Simulation summary

Task: estimate the the RPA on the volume (on r²SCAN's orbitals) result for Na₂NiCoO₄ [Imma].
Answer: equilibrium volume V0 within the random phase approximation (RPA) 9.46 A^3/atom

Task: estimate the the RPA on the volume (on PBEsol's orbitals) result for Na₂Mg(SO₃)₂·2H₂O [P1̄].
Answer: equilibrium volume V0 within the random phase approximation (RPA) 11.48 A^3/atom

Q: What does the RPA on the volume (on r²SCAN's orbitals) give for ZrW₂B₄ [Immm]?
A: The equilibrium volume V0 within the random phase approximation (RPA) is 10.19 A^3/atom.

Q: What does the RPA on the volume (on r²SCAN's orbitals) give for Ti₃PtN [R3̄c]?
A: The equilibrium volume V0 within the random phase approximation (RPA) is 13.66 A^3/atom.

Task: estimate the the RPA on the volume (on PBEsol's orbitals) result for K₂NaAlO₃ [C2/m].
Answer: equilibrium volume V0 within the random phase approximation (RPA) 15.92 A^3/atom